Simulation summary

Q: What does r2SCAN+rVV10 give for MgAl2S4 in R-3m?
A: The holes' distance to the next band at their edge is 0.00 eV, the electrons' least distance to the next band, among the states near their edge is 0.02 eV and the holes' least distance to the next band, among the states near their edge is 0.00 eV.

Q: What does r2SCAN meta-GGA give for Rb4V2O7 in P-3m1, #164?
A: The holes' distance to the next band at their edge is 0.07 eV, the electrons' least distance to the next band, among the states near their edge is 0.01 eV, the holes' least distance to the next band, among the states near their edge is 0.05 eV, the distance from the electrons' edge to the other spin's is 0.00 eV and the distance from the holes' edge to the other spin's is 0.00 eV.

Q: What does a calculation of effective masses (r2SCAN on HSE06+D3's structure, without spin-orbit coupling) give for Cu3Ge4Te2I7 in P3m1, #156?
A: The holes' distance to the next band at their edge is 0.00 eV, the electrons' least distance to the next band, among the states near their edge is 0.00 eV and the holes' least distance to the next band, among the states near their edge is 0.00 eV.

Task: estimate the r2SCAN+rVV10 result for (H3O)Ge2HBr2 in R3m, #160.
Answer: holes' distance to the next band at their edge 0.00 eV, electrons' least distance to the next band, among the states near their edge 2.42 eV, holes' least distance to the next band, among the states near their edge 0.00 eV and mean electron mass within the layers 0.05 mₑ

Q: What does r2SCAN meta-GGA give for dolomite-type barium titanium borate?
A: The holes' distance to the next band at their edge is 0.38 eV, the electrons' least distance to the next band, among the states near their edge is 0.25 eV, the holes' least distance to the next band, among the states near their edge is 0.23 eV, the distance from the electrons' edge to the other spin's is 0.00 eV, the distance from the holes' edge to the other spin's is 0.00 eV and the mean mass of the heavier carrier is 2.65 mₑ.